Be3Zn2S3Se2 (space group R3m)
functional: PET-OMat-S (machine-learned potential)
volume of the conventional unit cell (hexagonal axes): 538.9 Å³
number of atoms in the cell: 30
volume per atom: 17.96 Å³

Ta6Ru5Pd (space group Immm, #71)
functional: r2SCAN
volume of the conventional unit cell (Z = 2): 379.4 Å³

Ge2HfSi3N8 (space group Pm, #6)
functional: PET-OMAD-S (machine-learned potential)
volume of the conventional unit cell: 167.2 Å³
number of atoms in the cell: 14

Ga2Te2S (space group Cc)
functional: PBE+D3(BJ)
volume of the conventional unit cell: 567.5 Å³
number of atoms in the cell: 20

CaRu2Al3 (space group P4/mmm, #123)
functional: PBEsol
volume of the conventional unit cell (6 atoms): 97.12 Å³

B3Sb2As (space group Imm2, #44)
functional: PET-OMat-S (machine-learned potential)
volume of the conventional unit cell: 202.0 Å³
number of formula units Z: 2

Sc4Bi2PSe (space group P4/mmm)
functional: r2SCAN
volume of the conventional unit cell (Z = 1): 187.9 Å³

Ga2NAs (space group P3m1)
functional: PBE
volume of the conventional unit cell (4 atoms): 69.40 Å³

D022 VAl3 (space group I4/mmm, #139)
functional: RPBE
volume of the conventional unit cell (8 atoms): 120.5 Å³
volume per atom: 15.06 Å³

MoTlOCl4 (space group C2, #5)
functional: rVV10
volume of the conventional unit cell (14 atoms): 335.2 Å³
volume per atom: 23.94 Å³

Cd(ClO4)2 (space group P-3, #147)
functional: optB86b-vdW
volume of the conventional unit cell (11 atoms): 157.2 Å³

SrPb4SeS4 (space group Imm2, #44)
functional: PBEsol
volume of the conventional unit cell (20 atoms): 528.6 Å³

Cd3Se2Te (space group Immm, #71)
functional: PET-OMAD-S (machine-learned potential)
volume of the conventional unit cell (Z = 2): 287.0 Å³
volume per atom: 23.92 Å³

AlBN2 (space group R3m)
functional: PBE
volume of the conventional unit cell (hexagonal axes): 100.4 Å³
number of formula units Z: 3

RaNbF6 (space group C2/m, #12)
functional: r2SCAN
volume of the conventional unit cell: 256.5 Å³
number of formula units Z: 2

SnGeO4 (space group Cmmm, #65)
functional: LAK
volume of the conventional unit cell (12 atoms): 130.3 Å³